We ran r2SCAN meta-GGA on YCrO4F (space group C2/m) and found that its isochoric heat capacity (50 K) is 27.3 J/(mol K), its isochoric heat capacity (100 K) is 63.7 J/(mol K), its isochoric heat capacity (200 K) is 108.5 J/(mol K), its isochoric heat capacity (298 K) is 130.2 J/(mol K), its isochoric heat capacity (600 K) is 158.2 J/(mol K) and its isochoric heat capacity (1000 K) is 168.0 J/(mol K).
When Ba9Ge4O (space group I4/m) is calculated with r2SCAN meta-GGA, the isochoric heat capacity (50 K) is 214 J/(mol K), the isochoric heat capacity (100 K) is 298 J/(mol K), the isochoric heat capacity (200 K) is 335 J/(mol K), the isochoric heat capacity (298 K) is 342 J/(mol K), the isochoric heat capacity (600 K) is 347 J/(mol K) and the isochoric heat capacity (1000 K) is 349 J/(mol K).
We ran r2SCAN+rVV10 on MgRu2O8 (space group P1) and found that its isochoric heat capacity (50 K) is 57 J/(mol K), its isochoric heat capacity (100 K) is 108 J/(mol K), its isochoric heat capacity (200 K) is 169 J/(mol K), its isochoric heat capacity (298 K) is 204 J/(mol K), its isochoric heat capacity (600 K) is 249 J/(mol K) and its isochoric heat capacity (1000 K) is 264 J/(mol K).
When V3S (space group P42/nbc) is calculated with r2SCAN meta-GGA, the isochoric heat capacity (50 K) is 9.2 J/(mol K), the isochoric heat capacity (100 K) is 38.8 J/(mol K), the isochoric heat capacity (200 K) is 74.0 J/(mol K), the isochoric heat capacity (298 K) is 86.4 J/(mol K), the isochoric heat capacity (600 K) is 96.0 J/(mol K) and the isochoric heat capacity (1000 K) is 98.4 J/(mol K).